[PBEsol] tetragonal Cd5Se4Te in I-4m2: volume of the unit cell (20 atoms) = 587.4 Å³
[r²SCAN] monoclinic GdO2 in C2/m: volume of the unit cell = 161.4 Å³, number of atoms in the cell = 12
[r²SCAN] CsCl-type GdZn: volume of the unit cell (Z = 1) = 46.02 Å³
[r²SCAN] orthorhombic AcInN2 in Pnma: volume of the unit cell (Z = 4) = 266.1 Å³, volume per atom = 16.63 Å³